{"compound": "lanthanum cobalt carbide LaCoC", "space_group": "P2₁/c", "method": "r²SCAN", "ratio of absorption cross-section to particle volume for a small sphere suspended in water at wavelengths of 400 to 700 nm [μm²/μm³]": 13, "ratio of absorption cross-section to particle volume for a small sphere suspended in water at wavelengths of 700 to 1350 nm [μm²/μm³]": 3.2}
{"compound": "Pt2CuLi", "space_group": "Fm-3m", "system": "on the lattice of Pt2CuZn", "method": "LDA", "density of states N(E) averaged over approximately E_F ± 0.2 eV [states/eV per atom]": 0.758, "average v_F [10⁵ m/s]": 3.656}
{"compound": "ordered CoGa₀.₇₅Al₀.₂₅", "space_group": "P4/mmm", "method": "r²SCAN", "modulus of elasticity in shear [GPa]": 99.7, "Young's modulus (Y) [GPa]": 254, "Poisson's coefficient ν": 0.27, "crystallographic density D_x [g/cm³]": 8.48, "bulk modulus of elasticity [GPa]": 186, "universal elastic anisotropy (A_U)": 0.80}
{"compound": "YSc2Se3", "space_group": "Immm", "method": "r²SCAN", "real part of the dielectric constant at a wavelength of 633 nm": -3.9, "ε″(633 nm)": 3.3}